DFT results

formula & symmetry & case & method & a-axis lattice thermal conductivity [W/m-K] & κL,b [W/m-K] & κL,c [W/m-K] \\
\hline
monoclinic Ga2Te2S & No. 9 & at a temperature of 600 K & r2SCAN+rVV10 & 0.88 & 0.78 & 1.2 \\